DFT results

r²SCAN gives Ca₂Fe₂O₅ [Pbam, #55] a T_N of 812 K, a T_MF of 1190 K, a Weiss temperature of -1130 K, a spin wave (SW) bandwidth W_SW of 136 meV and a maximum magnon propagation speed of 46 km/s. Experiment gives Ca2Fe2O5 (Pnma) a Curie-Weiss temperature of -615 K. Experiment gives Ca2Fe2O5 (brownmillerite, Pnma) a Néel temperature of 725 K (powder).
r2SCAN+rVV10 predicts that Cs₂Ag₂HgCl₆ [R3̄m, #166] has an in-plane (ab) electron effective mass of 0.24 m_0 and an electron effective mass along c of 0.30 m_0.